[r2SCAN+rVV10] AgIrCl₆ [C2]: vibrational free energy F_vib at T = 50 K = 32 meV/atom, vibrational free energy F_vib at T = 100 K = 27 meV/atom, vibrational free energy F_vib at T = 200 K = 6 meV/atom, vibrational free energy F_vib at T = 298 K = -26 meV/atom, vibrational free energy F_vib at T = 600 K = -165 meV/atom, vibrational free energy F_vib at T = 1000 K = -408 meV/atom
[r2SCAN] full-Heusler LuPd₂Sn: vibrational free energy F_vib at T = 50 K = 16 meV/atom, vibrational free energy F_vib at T = 100 K = 9 meV/atom, vibrational free energy F_vib at T = 200 K = -22 meV/atom, vibrational free energy F_vib at T = 298 K = -65 meV/atom, vibrational free energy F_vib at T = 600 K = -240 meV/atom, vibrational free energy F_vib at T = 1000 K = -533 meV/atom
[r2SCAN] Mg₂ZnRuO₆ [R3]: vibrational free energy F_vib at T = 50 K = 67 meV/atom, vibrational free energy F_vib at T = 100 K = 66 meV/atom, vibrational free energy F_vib at T = 200 K = 58 meV/atom, vibrational free energy F_vib at T = 298 K = 44 meV/atom, vibrational free energy F_vib at T = 600 K = -38 meV/atom, vibrational free energy F_vib at T = 1000 K = -201 meV/atom
[r2SCAN+rVV10] C₁₂H₁₂Ag₂CoN₈ [P-42₁c]: vibrational free energy F_vib at T = 50 K = 192 meV/atom, vibrational free energy F_vib at T = 100 K = 191 meV/atom, vibrational free energy F_vib at T = 200 K = 184 meV/atom, vibrational free energy F_vib at T = 298 K = 174 meV/atom, vibrational free energy F_vib at T = 600 K = 122 meV/atom, vibrational free energy F_vib at T = 1000 K = 14 meV/atom
[r2SCAN+rVV10] BeCdSn₂As₄ [I-42m]: vibrational free energy F_vib at T = 50 K = 35 meV/atom, vibrational free energy F_vib at T = 100 K = 30 meV/atom, vibrational free energy F_vib at T = 200 K = 10 meV/atom, vibrational free energy F_vib at T = 298 K = -20 meV/atom, vibrational free energy F_vib at T = 600 K = -155 meV/atom, vibrational free energy F_vib at T = 1000 K = -393 meV/atom
[r2SCAN] Na2BaSi2O6 [P21]: vibrational free energy F_vib at T = 50 K = 76 meV/atom, vibrational free energy F_vib at T = 100 K = 74 meV/atom, vibrational free energy F_vib at T = 200 K = 63 meV/atom, vibrational free energy F_vib at T = 298 K = 45 meV/atom, vibrational free energy F_vib at T = 600 K = -43 meV/atom, vibrational free energy F_vib at T = 1000 K = -214 meV/atom
[r2SCAN+rVV10] thorium(IV) chloride [I4₁/a]: vibrational free energy F_vib at T = 50 K = 30 meV/atom, vibrational free energy F_vib at T = 100 K = 25 meV/atom, vibrational free energy F_vib at T = 200 K = 5 meV/atom, vibrational free energy F_vib at T = 298 K = -27 meV/atom, vibrational free energy F_vib at T = 600 K = -165 meV/atom, vibrational free energy F_vib at T = 1000 K = -409 meV/atom
[r2SCAN] NdPd₂Si₂ [I4/mmm]: vibrational free energy F_vib at T = 50 K = 34 meV/atom, vibrational free energy F_vib at T = 100 K = 30 meV/atom, vibrational free energy F_vib at T = 200 K = 12 meV/atom, vibrational free energy F_vib at T = 298 K = -17 meV/atom, vibrational free energy F_vib at T = 600 K = -147 meV/atom, vibrational free energy F_vib at T = 1000 K = -379 meV/atom
[r2SCAN] SrAlON [Pca2₁]: vibrational free energy F_vib at T = 50 K = 70 meV/atom, vibrational free energy F_vib at T = 100 K = 68 meV/atom, vibrational free energy F_vib at T = 200 K = 58 meV/atom, vibrational free energy F_vib at T = 298 K = 41 meV/atom, vibrational free energy F_vib at T = 600 K = -47 meV/atom, vibrational free energy F_vib at T = 1000 K = -217 meV/atom
[r2SCAN+U] K3Ca2UO6 [C2/m]: vibrational free energy F_vib at T = 50 K = 49 meV/atom, vibrational free energy F_vib at T = 100 K = 47 meV/atom, vibrational free energy F_vib at T = 200 K = 35 meV/atom, vibrational free energy F_vib at T = 298 K = 14 meV/atom, vibrational free energy F_vib at T = 600 K = -90 meV/atom, vibrational free energy F_vib at T = 1000 K = -286 meV/atom
[r2SCAN] CaCu₂O₃ [Pmmn]: vibrational free energy F_vib at T = 50 K = 57 meV/atom, vibrational free energy F_vib at T = 100 K = 55 meV/atom, vibrational free energy F_vib at T = 200 K = 44 meV/atom, vibrational free energy F_vib at T = 298 K = 26 meV/atom, vibrational free energy F_vib at T = 600 K = -70 meV/atom, vibrational free energy F_vib at T = 1000 K = -253 meV/atom
[r2SCAN] Ru₃IrO₈ [Immm]: vibrational free energy F_vib at T = 50 K = 79 meV/atom, vibrational free energy F_vib at T = 100 K = 78 meV/atom, vibrational free energy F_vib at T = 200 K = 73 meV/atom, vibrational free energy F_vib at T = 298 K = 61 meV/atom, vibrational free energy F_vib at T = 600 K = -9 meV/atom, vibrational free energy F_vib at T = 1000 K = -156 meV/atom